We ran HSE03 on the (100) surface of TiV5 [Cmmm] (8.6 Å film) and found that its workfunction is 4.89 eV.
We ran GGA-PBEsol on the (101) surface of CrSi2 [I4/mmm] (no spin) and found that its workfunction is 4.98 eV. Measurements on CrSi2 (P6222) find a work function of 3.78 eV.
When the Fe3Ir2 (31-1) surface [C2/m] is calculated with r2SCAN meta-GGA, the workfunction is 4.89 eV.
We ran r2SCAN+SOC on the TaNb2Ru5 (100) surface [Pbam] (10.8 Å slab) and found that its workfunction is 4.13 eV.
We ran r2SCAN meta-GGA on the TiNiGe (001) surface [Pnma] (Ni-terminated, with Ge beneath) and found that its workfunction is 4.50 eV.
We ran r2SCAN meta-GGA on the Ca4Pd4Si3 (100) surface [C2/c] (Ca-terminated, with Pd beneath) and found that its workfunction is 2.84 eV.
When the Mg3Zr4 (0001) surface [P6_3/m] (12.4 Å slab) is calculated with HSE06 hybrid DFT, the workfunction is 4.04 eV.
We ran GGA-PBEsol on the Mg2Ru2Sn (100) surface [P4/mbm] (13.2 Å slab) and found that its workfunction is 3.91 eV.